Q: What does PET-OMat-S (machine-learned potential) give for RbMnBiCl6 (P312)?
A: The volume of the unit cell is 303.4 Å³ and the number of atoms in the cell is 9.

Q: What does r2SCAN give for CdAs (Pbca)?
A: The volume of the unit cell (16 atoms) is 382.9 Å³.

Task: estimate the r2SCAN result for Sr2Mg2CdAgSn4 (C222).
Answer: volume of the unit cell 546.3 Å³ and number of atoms in the cell 20

Q: What does SevenNet-l3i5 (machine-learned potential) give for Al4P3As (R3m)?
A: The volume of the unit cell (hexagonal axes) is 513.6 Å³, the number of formula units Z is 3 and the volume per atom is 21.40 Å³.

Task: estimate the r2SCAN+rVV10 result for Ge2TeSe (P6_3mc).
Answer: volume of the unit cell 208.3 Å³ and number of formula units Z 2

Task: estimate the r2SCAN result for CaLaSe2 (P4/mmm).
Answer: volume of the unit cell (4 atoms) 109.9 Å³ and volume per atom 27.48 Å³

Task: estimate the r2SCANh result for yttrium selenide fluoride (YSeF) (P2_1/m).
Answer: volume of the unit cell (Z = 8) 514.6 Å³

Q: What does r2SCAN give for RhGe5P3 (P1)?
A: The volume of the unit cell is 167.8 Å³, the number of atoms in the cell is 9 and the volume per atom is 18.64 Å³.

Task: estimate the r2SCAN+rVV10 result for C4H3AgN2O (P21/c).
Answer: volume of the unit cell 430.8 Å³ and number of atoms in the cell 44

Task: estimate the r2SCAN0 result for Sr23YZr4O32 (Cmmm).
Answer: volume of the unit cell 2048 Å³ and number of atoms in the cell 120

Q: What does PBEsol give for CsRbSn2O3 (C2)?
A: The volume of the unit cell is 676.4 Å³ and the number of formula units Z is 4.

Task: estimate the PBEsol result for Co2Ge3 (C2/c).
Answer: volume of the unit cell (20 atoms) 287.7 Å³ and volume per atom 14.39 Å³